Simulation summary

Compound  Symmetry  Case  Theory  Result  experimental value
PtSi3P2(20-3) slab  P1  outermost layer SiP, subsurface PtSi2P, from the bulk band edges  HSE06  surface electron affinity 4.3 eV  -
Hg2ZnSe3  Cc  -  HSE06 + SOC  undoped conductivity over relaxation time (300 K) 0.00012 ×10¹⁸ per Ω m s; undoped conductivity over relaxation time (600 K) 0.034 ×10¹⁸ per Ω m s; undoped conductivity over relaxation time (900 K) 0.27 ×10¹⁸ per Ω m s  -
Sn2Pb3S2Se3  R3m  -  HSE06  formation energy -0.5 eV/atom  -
Pd7Co  Fm-3m  -  MACE-MPA-0 (machine-learned potential)  shear modulus (Hill average) 58.92 GPa; Young's modulus (Hill average) 156.6 GPa; elastic constant C11 193.3 GPa; elastic constant C12 131.7 GPa; elastic constant C44 90.72 GPa; Poisson's ratio (Hill average) 0.329  -
ordered Hg0.3Cd0.7F2  C2/m  H_i center  the study of a defect in HSE06 (with r²SCAN+rVV10's lattice and size correction)  formation energy of interstitial H⁺ at the valence-band top, from H2 gas, by HSE06 -2.46 eV  -
AlY3O6  Cmc2_1  -  HSE06  calculated band gap 6.1 eV  -
ZnMgTe2O8  P2  -  rSCAN  volume 11 Å³/atom  -
RbCsHOBr  Cm  -  SevenNet-l3i5 (machine-learned potential)  shear modulus (Hill average) 4.23 GPa; Young's modulus (Hill average) 11.07 GPa; Poisson's ratio (Hill average) 0.307; longitudinal speed of sound in a polycrystal 2.130 km/s; transverse speed of sound in a polycrystal 1.123 km/s; elastic Debye temperature 118.8 K  -
V8NbTi3  R3m  -  r²SCAN  plasma frequency 2.47 eV; rms Fermi velocity 1.43 ×10⁵ m/s; resistivity times mean free path 13.5 ×10⁻¹⁶ Ω m²; lowest plasma frequency 2.22 eV; highest plasma frequency 2.58 eV; resistivity times mean free path along best axis 12.5 ×10⁻¹⁶ Ω m²  -
Ti2MgO4 spinel  Fd-3m  ε_[001] = -1%, uniaxial  LDA  density of states within about 0.4 eV of the Fermi level 0.579 states/eV per atom  -
PtPu(010) slab  Cmcm  outermost layer Pu, subsurface Pt  r²SCAN  moment within spheres of topmost atoms (Pu) 5.08 μB  -
CsCl-type CsI  Pm-3m  -  revPBE+D3  static dielectric constant 8  static permittivity 6.59